Formula; Space group; Case; Theory; Calculated lowest direct band-gap energy E_dir [eV]; observed
tricalcium dinitride; P-3m1; +2.4% (10-10) biaxial strain, out-of-plane dimension fixed; evGW@r2SCAN; 2.945; unstrained Ca3N2 (α, anti-bixbyite, Ia-3): band gap = 1.55 eV
Cd2 Mg1 S8 Zn5; P3m1; -; DFT-PBEsol; 1.621; -